Within r²SCAN, Ca6PtAg5 [Cmmm] is found to have a Bader volume averaged over Ca sites of 14.6 Å^3, a Bader volume averaged over Pt sites of 36.7 Å^3 and a Bader volume averaged over Ag sites of 33.1 Å^3. Within r2SCAN+rVV10, Cu2MoO4(SeO3) [P2_1/c] is found to have an effective hole mass along a direction tilted 13° from the normal to the a–b plane of 5.1 m_0 and a hole effective mass at 13 degrees from the crystallographic a direction of 8.9 m_0. Within MACE-MPA-0 (machine-learned potential), a NiWO4(010) slab [P2/c] (11.2 Å slab) (remark: not the ground state) is found to have a γ_surf of 1.1 J m-2. The point defect Te_I (site 2 of 2) in Cs4AgI3 [Cmmm] (substitution level 1/12) was studied in r²SCAN, where its unit-cell parameter a equals 10.99 Å, its lattice constant b equals 15.50 Å, its unit cell dimension c equals 5.489 Å, its mean distance between the dopant and its 6 nearest neighbours equals 3.851 Å and its per-atom volume change ΔV/V0 equals 0.137 %.